Simulation summary

r2SCAN run on Rh3CuZn4 (I4/mmm) finished: Rh 4d electron count per atom (filled states) = 8.8, mean energy of the filled rhodium 4d states measured from the Fermi level = -2.15 eV, Cu 3d electron count per atom (filled states) = 9.8, mean energy of the filled copper 3d states measured from the Fermi level = -3.05 eV, Zn 3d electron count per atom (filled states) = 10, mean energy of the filled zinc 3d states measured from the Fermi level = -7.08 eV
r2SCAN run on Ti4Co7Sn6 (R-3m, #166) finished: Ti 3d electron count per atom (filled states) = 2.9, mean energy of the filled titanium 3d states measured from the Fermi level = -1.98 eV, Co 3d electron count per atom (filled states) = 7.9, mean energy of the filled cobalt 3d states measured from the Fermi level = -2.20 eV, Sn 5s electron count per atom (filled states) = 1.4, mean energy of the filled tin 5s states measured from the Fermi level = -8.22 eV
r2SCAN run on TiP-type ZrAs (P63/mmc) finished: Zr 4d electron count per atom (filled states) = 3.1, mean energy of the filled zirconium 4d states measured from the Fermi level = -3.06 eV, As 4s electron count per atom (filled states) = 1.5, mean energy of the filled arsenic 4s states measured from the Fermi level = -11.73 eV, As 4p electron count per atom (filled states) = 3.8, mean energy of the filled arsenic 4p states measured from the Fermi level = -3.80 eV
r²SCAN+U run on La2NiMnO6 (Fm-3m, #225) finished: Mn 3d electron count per atom (filled states) = 4.8, mean energy of the filled manganese 3d states measured from the valence band edge = -4.32 eV, O 2p electron count per atom (filled states) = 4.9, mean energy of the filled oxygen 2p states measured from the valence band edge = -3.08 eV
r²SCAN+rVV10 run on MnH2C6O4S (C2/c, #15) finished: O 2p electron count per atom (filled states) = 4.8, mean energy of the filled oxygen 2p states measured from the valence band edge = -4.93 eV, S 3p electron count per atom (filled states) = 3.8, mean energy of the filled sulfur 3p states measured from the valence band edge = -4.73 eV
r2SCAN run on Ta3WMo8 (P1, #1) finished: Ta 5d electron count per atom (filled states) = 3.9, mean energy of the filled tantalum 5d states measured from the Fermi level = -2.46 eV, W 5d electron count per atom (filled states) = 4.9, mean energy of the filled tungsten 5d states measured from the Fermi level = -2.65 eV, Mo 4d electron count per atom (filled states) = 5.2, mean energy of the filled molybdenum 4d states measured from the Fermi level = -2.62 eV
r2SCAN run on Ti2CAs (P6_3/mmc, #194) finished: As 4p electron count per atom (filled states) = 3.7, mean energy of the filled arsenic 4p states measured from the Fermi level = -3.45 eV
r2SCAN run on Sc2FeRu4RhB2 (P4/mbm, #127) finished: Sc 3d electron count per atom (filled states) = 1.8, mean energy of the filled scandium 3d states measured from the Fermi level = -2.32 eV, Fe 3d electron count per atom (filled states) = 6.4, mean energy of the filled iron 3d states measured from the Fermi level = -3.21 eV, Ru 4d electron count per atom (filled states) = 7.3, mean energy of the filled ruthenium 4d states measured from the Fermi level = -2.43 eV
r2SCAN run on HfMoGa (Imma) finished: Ga 4p electron count per atom (filled states) = 2.3, mean energy of the filled gallium 4p states measured from the Fermi level = -3.33 eV
r²SCAN+U run on Co2(SeO3)F2 (Pnma, #62) finished: F 2p electron count per atom (filled states) = 5.7, mean energy of the filled fluorine 2p states measured from the valence band edge = -4.17 eV
r2SCAN run on LiAgTcF6 (P-31c, #163) finished: Ag 4d electron count per atom (filled states) = 9.9, mean energy of the filled silver 4d states measured from the valence band edge = -0.79 eV, Tc 4d electron count per atom (filled states) = 4.5, mean energy of the filled technetium 4d states measured from the valence band edge = -3.61 eV, F 2p electron count per atom (filled states) = 5.6, mean energy of the filled fluorine 2p states measured from the valence band edge = -4.58 eV
r2SCAN run on V4NiRu5 (P4/mmm, #123) finished: V 3d electron count per atom (filled states) = 3.8, mean energy of the filled vanadium 3d states measured from the Fermi level = -2.75 eV, Ni 3d electron count per atom (filled states) = 8.8, mean energy of the filled nickel 3d states measured from the Fermi level = -1.76 eV, Ru 4d electron count per atom (filled states) = 7.3, mean energy of the filled ruthenium 4d states measured from the Fermi level = -3.39 eV
r2SCAN run on Y2FePdC (P4/mmm, #123) finished: C 2p electron count per atom (filled states) = 3.5, mean energy of the filled carbon 2p states measured from the Fermi level = -2.97 eV
r2SCAN run on Zn2Ti2SnO7 (Cmc21) finished: Sn 5p electron count per atom (filled states) = 1.0, mean energy of the filled tin 5p states measured from the valence band edge = -3.61 eV, O 2p electron count per atom (filled states) = 5.0, mean energy of the filled oxygen 2p states measured from the valence band edge = -3.39 eV
r2SCAN run on CoPd12Sn3 (P4/mmm, #123) finished: Sn 5p electron count per atom (filled states) = 2.4, mean energy of the filled tin 5p states measured from the Fermi level = -4.27 eV
r²SCAN+rVV10 run on C6H4PbS2 (P2_1/c, #14) finished: Pb 6s electron count per atom (filled states) = 2.0, mean energy of the filled lead 6s states measured from the valence band edge = -7.34 eV, Pb 6p electron count per atom (filled states) = 1.5, C 2p electron count per atom (filled states) = 3.1, H 1s electron count per atom (filled states) = 0.7, mean energy of the filled hydrogen 1s states measured from the valence band edge = -6.57 eV
r2SCAN run on La4SnCBi (Cmcm, #63) finished: La 5d electron count per atom (filled states) = 1.9, La 4f electron count per atom (filled states) = 0.2, mean energy of the filled lanthanum 4f states measured from the Fermi level = -1.62 eV, Sn 5s electron count per atom (filled states) = 1.4, mean energy of the filled tin 5s states measured from the Fermi level = -7.01 eV, Sn 5p electron count per atom (filled states) = 3.1
r2SCAN run on Y4BiN3 (P63/mmc) finished: N 2p electron count per atom (filled states) = 4.1, mean energy of the filled nitrogen 2p states measured from the Fermi level = -3.78 eV
r2SCAN run on YZn4Ga3 (P4/mmm, #123) finished: Y 4d electron count per atom (filled states) = 2.2, mean energy of the filled yttrium 4d states measured from the Fermi level = -2.46 eV, Zn 3d electron count per atom (filled states) = 9.9, mean energy of the filled zinc 3d states measured from the Fermi level = -7.73 eV, Ga 4s electron count per atom (filled states) = 1.4, mean energy of the filled gallium 4s states measured from the Fermi level = -7.12 eV
r2SCAN run on SrSnIrO6 (P-31c) finished: Sn 5s electron count per atom (filled states) = 0.7, mean energy of the filled tin 5s states measured from the valence band edge = -6.34 eV, Sn 5p electron count per atom (filled states) = 0.8, mean energy of the filled tin 5p states measured from the valence band edge = -4.28 eV, Ir 5d electron count per atom (filled states) = 6.0, mean energy of the filled iridium 5d states measured from the valence band edge = -4.81 eV
r²SCAN+U run on Na2ZnU2(C2O4)6·4H2O (P-1, #2) finished: Zn 3d electron count per atom (filled states) = 10, mean energy of the filled zinc 3d states measured from the valence band edge = -4.69 eV, U 6d electron count per atom (filled states) = 1.4, mean energy of the filled uranium 6d states measured from the valence band edge = -5.69 eV, U 5f electron count per atom (filled states) = 2.6, mean energy of the filled uranium 5f states measured from the valence band edge = -0.68 eV
r2SCAN run on La2MgAg3Ga4 (P-4m2, #115) finished: Ga 4s electron count per atom (filled states) = 1.3, mean energy of the filled gallium 4s states measured from the Fermi level = -6.21 eV, Ga 4p electron count per atom (filled states) = 2.5, mean energy of the filled gallium 4p states measured from the Fermi level = -2.15 eV
r²SCAN+rVV10 run on Ba2TiAs3 (Cmcm, #63) finished: As 4p electron count per atom (filled states) = 4.3, mean energy of the filled arsenic 4p states measured from the Fermi level = -2.39 eV
r2SCAN run on Fe4Rh2Ir3 (C2/m, #12) finished: Fe 3d electron count per atom (filled states) = 6.5, mean energy of the filled iron 3d states measured from the Fermi level = -3.46 eV, Rh 4d electron count per atom (filled states) = 8.3, mean energy of the filled rhodium 4d states measured from the Fermi level = -2.99 eV, Ir 5d electron count per atom (filled states) = 8.0, mean energy of the filled iridium 5d states measured from the Fermi level = -3.40 eV